Computed values

Calculations on Fe2RuPt8 intermetallic (C2/m, monoclinic) with DFT (r2SCAN) yield a convex hull distance ΔE_hull of 68 meV/atom, a cohesive energy per atom of 5.71 eV per atom, a N(E_F) of 0.79 per eV per atom, a bare electronic specific heat coefficient γ of 20.6 mJ/(mol K²), a ρ_calc of 18.08 g/cc and a heat of formation with spin-orbit effects included of -0.148 eV per atom.
Calculations on Al2SnO4F2 (Pnma) with DFT (r2SCAN) yield a molar heat capacity at constant volume at 50 K of 15.3 J/(mol K), a molar heat capacity at constant volume at 100 K of 52.2 J/(mol K), a molar heat capacity at constant volume at 200 K of 118.8 J/(mol K), a molar heat capacity at constant volume at 298 K of 158.4 J/(mol K), a molar heat capacity at constant volume at 600 K of 203.4 J/(mol K) and a molar heat capacity at constant volume at 1000 K of 216.0 J/(mol K).
With DFT (r2SCAN), we obtain for CeCdSn2 intermetallic (P4/mmm, tetragonal) a convex hull distance ΔE_hull of 0.0 meV/atom, a cohesive energy per atom of 3.42 eV per atom, a N(E_F) of 0.65 per eV per atom, a bare electronic specific heat coefficient γ of 6.16 mJ/(mol K²), a ρ_calc of 7.88 g/cc and a heat of formation with spin-orbit effects included of -0.526 eV per atom.
Calculations on SrMgCu2Zn2 (P-3m1) with DFT (r2SCAN) yield a convex hull distance ΔE_hull of 18 meV/atom, a cohesive energy per atom of 2.55 eV per atom, a N(E_F) of 0.41 per eV per atom, a bare electronic specific heat coefficient γ of 5.82 mJ/(mol K²) and a ρ_calc of 5.29 g/cc.
Calculations on the strontium zinc zirconium nitride SrZnZr2N4 (Cmcm, orthorhombic) with DFT (r2SCAN) yield a molar heat capacity at constant volume at 50 K of 27.2 J/(mol K), a molar heat capacity at constant volume at 100 K of 72.0 J/(mol K), a molar heat capacity at constant volume at 200 K of 130.4 J/(mol K), a molar heat capacity at constant volume at 298 K of 159.2 J/(mol K), a molar heat capacity at constant volume at 600 K of 187.2 J/(mol K) and a molar heat capacity at constant volume at 1000 K of 195.2 J/(mol K).
Calculations on the yttrium silver carbide Y6Ag2C (P21/c, monoclinic) with DFT (r2SCAN) yield a convex hull distance ΔE_hull of 1 meV/atom, a cohesive energy per atom of 4.52 eV per atom, a N(E_F) of 1.02 per eV per atom, a bare electronic specific heat coefficient γ of 21.69 mJ/(mol K²) and a ρ_calc of 5.43 g/cc.
With PBEsol+DMFT, we obtain for the titanium tantalum niobium germanide TiTaNb2Ge2 (P4mm, tetragonal) a Sommerfeld coefficient γ of 8.814 mJ/(mol K²).
With DFT (r2SCAN), we obtain for SrRhPtSn2 (P4/nmm) a convex hull distance ΔE_hull of 0.0 meV/atom, a cohesive energy per atom of 4.68 eV per atom, a N(E_F) of 0.40 per eV per atom, a bare electronic specific heat coefficient γ of 4.65 mJ/(mol K²), a ρ_calc of 9.16 g/cc and a heat of formation with spin-orbit effects included of -0.781 eV per atom.
With DFT (r2SCAN), we obtain for Fe2NiGa intermetallic (I4/mmm, tetragonal) a convex hull distance ΔE_hull of 66 meV/atom, a cohesive energy per atom of 4.35 eV per atom, a N(E_F) of 0.98 per eV per atom, a bare electronic specific heat coefficient γ of 9.28 mJ/(mol K²) and a ρ_calc of 8.38 g/cc.
With DFT (r2SCAN), we obtain for PtAu6In intermetallic (Amm2, orthorhombic) a convex hull distance ΔE_hull of 65 meV/atom, a cohesive energy per atom of 3.67 eV per atom, a N(E_F) of 0.34 per eV per atom, a bare electronic specific heat coefficient γ of 6.40 mJ/(mol K²), a ρ_calc of 17.63 g/cc and a heat of formation with spin-orbit effects included of -0.086 eV per atom.
Calculations on HfFeCo2B (P4/mmm) with DFT (r2SCAN) yield a convex hull distance ΔE_hull of 269 meV/atom, a cohesive energy per atom of 5.56 eV per atom, a N(E_F) of 0.46 per eV per atom, a bare electronic specific heat coefficient γ of 5.35 mJ/(mol K²), a ρ_calc of 10.63 g/cc and a heat of formation with spin-orbit effects included of -0.232 eV per atom.
Calculations on Sr3P6O6N8 (P-3, trigonal) with DFT (r2SCAN) yield a phonon entropy at 50 K of 28 J/(mol K), a phonon entropy at 100 K of 92 J/(mol K), a phonon entropy at 200 K of 230 J/(mol K), a phonon entropy at 298 K of 352 J/(mol K), a phonon entropy at 600 K of 649 J/(mol K) and a phonon entropy at 1000 K of 911 J/(mol K).
With r2SCAN, harmonic, at constant volume, we obtain for rocksaline MgMoN2 a C_V(298 K) from r2SCAN harmonic phonons of 67.2 J/(mol K).
With DFT (r2SCAN), we obtain for MnPd2Pt5 (I4/mmm) a convex hull distance ΔE_hull of 0.0 meV/atom, a cohesive energy per atom of 5.27 eV per atom, a N(E_F) of 0.87 per eV per atom, a bare electronic specific heat coefficient γ of 16.48 mJ/(mol K²), a ρ_calc of 17.17 g/cc and a heat of formation with spin-orbit effects included of -0.276 eV per atom.
With DFT (r2SCAN), we obtain for the silver tin iridium sulfide AgSnIrS3 (Cmcm, orthorhombic) a convex hull distance ΔE_hull of 84 meV/atom, a cohesive energy per atom of 4.07 eV per atom, a N(E_F) of 0.06 per eV per atom, a bare electronic specific heat coefficient γ of 0.84 mJ/(mol K²), a ρ_calc of 6.76 g/cc and a heat of formation with spin-orbit effects included of -0.378 eV per atom.
With r2SCAN, quasi-harmonic to first order, at constant pressure, with the electrons' part, if any, we obtain for NiSn(BO3)2 (R-3, rhombohedral) a heat capacity at constant pressure at 300 K (r2SCAN) of 156 J/(mol K).